Calculated properties

At the DFT (PBEsol) level, RhNiHf₂ (P4/mmm, No. 123) shows a unit-cell volume of 64.41 Å³ and a number of atoms in the cell of 4. At the r²SCAN+rVV10 level, CaC₂ (P4₂/mnm, No. 136) shows a unit-cell volume of 102.7 Å³ and a number of formula units Z of 2. At the DFT (PBEsol) level, U₂Tl₂O₇ (Imma, No. 74) shows a unit-cell volume (44 atoms) of 760.3 Å³ and a volume per atom of 17.28 Å³. According to r2SCAN meta-GGA, Be3Ga8GeSi2B2As16 (P1) has a unit-cell volume (Z = 1) of 642.6 Å³. According to DFT (PBE), α-Zr has a unit-cell volume (2 atoms) of 46.82 Å³ and a volume per atom of 23.41 Å³. According to PET-OMAD-S (machine-learned potential), Zr₆GeSi (P6̄m2, No. 187) has a unit-cell volume of 156.1 Å³, a number of formula units Z of 1 and a volume per atom of 19.51 Å³. According to DFT (PBEsol), Ni₃CoFe₆ (Amm2, No. 38) has a unit-cell volume (20 atoms) of 215.7 Å³. At the DFT (PBEsol) level, WRb₂O₄ (C2/m, No. 12) shows a unit-cell volume (Z = 4) of 561.5 Å³. According to r2SCAN meta-GGA, NaBH₄S₄ (I4̄, No. 82) has a unit-cell volume of 364.0 Å³ and a number of formula units Z of 2. According to r2SCAN meta-GGA, MoWCGe (P3m1, No. 156) has a unit-cell volume of 51.78 Å³ and a number of atoms in the cell of 4. According to optB86b-vdW, AuTlSe₂ (P4/mbm, No. 127) has a unit-cell volume (Z = 2) of 214.4 Å³. At the r2SCAN meta-GGA level, Cu₃Ni₃Te (C2/m, No. 12) shows a unit-cell volume (56 atoms) of 781.8 Å³. According to DFT-LDA, Pb₂Sc₂La₂C (I4/mmm, No. 139) has a unit-cell volume of 342.2 Å³ and a number of formula units Z of 2. At the MACE-MPA-0 (machine-learned potential) level, Ga₂SiSe (Cm, No. 8) shows a unit-cell volume of 188.5 Å³ and a number of atoms in the cell of 8. According to r2SCAN meta-GGA, Zn2InSbN4 (I-4) has a unit-cell volume of 216.0 Å³ and a number of atoms in the cell of 16. According to MACE-MPA-0 (machine-learned potential), CdSrS₂O₈ (P3̄m1, No. 164) has a unit-cell volume of 181.3 Å³ and a number of atoms in the cell of 12. At the r2SCAN meta-GGA level, Al₂Ga₂P₃Sb (Amm2, No. 38) shows a unit-cell volume of 359.0 Å³ and a number of formula units Z of 2. At the SevenNet-l3i5 (machine-learned potential) level, Pt₂CeSi₂ (P4/nmm, No. 129) shows a unit-cell volume of 178.6 Å³ and a number of formula units Z of 2. At the r2SCAN meta-GGA level, RuRh (P4/mmm) shows a unit-cell volume of 27.32 Å³ and a number of formula units Z of 1. According to MACE-MPA-0 (machine-learned potential), SnPbCdMgTe₄ (P2/m, No. 10) has a unit-cell volume (Z = 1) of 248.0 Å³ and a volume per atom of 31.00 Å³. At the revPBE+D3 level, 3R-InAgO₂ shows a unit-cell volume (hexagonal axes) of 179.4 Å³ and a number of atoms in the cell of 12. According to Stillinger-Weber (force field), ZnHg₃Se₄ (P3m1, No. 156) has a unit-cell volume of 213.0 Å³ and a number of formula units Z of 1. At the DFT (PBEsol) level, AgNpCsS₃ (Cmcm, No. 63) shows a unit-cell volume (Z = 4) of 626.9 Å³. At the r2SCAN meta-GGA level, Sn₃Pt₂Mg (P4̄m2, No. 115) shows a unit-cell volume of 129.8 Å³, a number of formula units Z of 1 and a volume per atom of 21.63 Å³. According to PET-OMat-S (machine-learned potential), HfSiO₄ (I4₁/amd, No. 141) has a unit-cell volume of 263.3 Å³ and a number of atoms in the cell of 24. At the DFT (PBEsol) level, CuAl₂Mo (Pmmm, No. 47) shows a unit-cell volume (Z = 1) of 55.82 Å³ and a volume per atom of 13.96 Å³. At the revTPSS level, AuAgTe₂ (P3m1, No. 156) shows a unit-cell volume (Z = 1) of 118.5 Å³. According to r2SCAN meta-GGA, Pt₃Si (Pnma, No. 62) has a unit-cell volume (16 atoms) of 237.3 Å³ and a volume per atom of 14.83 Å³. According to PET-OMat-S+D3(BJ) (machine-learned potential), α-MnMoO4-type VCrO₄ (C2/m, No. 12) has a unit-cell volume of 588.2 Å³ and a number of formula units Z of 8. At the DFT (PBEsol) level, Y4NiPd2PtAs4 (Pm) shows a unit-cell volume of 228.2 Å³ and a number of formula units Z of 1. According to r²SCAN+rVV10, NaTe₆ (C2/c, No. 15) has a unit-cell volume (Z = 4) of 930.4 Å³. According to r2SCAN meta-GGA, post-aragonite SrCO3 (Pmmn) has a unit-cell volume (Z = 2) of 116.6 Å³.